First-principles data

According to r²SCAN+DMFT on the frontier bands at 600 K, tetragonal AgRuO4 in I4_1/a (bands: r2scan, kelvin: 600) has an instantaneous local moment along one axis by DMFT on the frontier bands of 0.99 μB. According to r²SCAN+DMFT on the frontier bands at 600 K, trigonal Na2NbSe3 in P-31m (bands: r2scan, kelvin: 600) has an instantaneous local moment along one axis by DMFT on the frontier bands of 1.02 μB.